Ba4PuNb3O12 [Im-3m]
functional: r2SCAN+U
Pu-site μ_spin magnitude (incl. SOC): 3.94 Bohr magnetons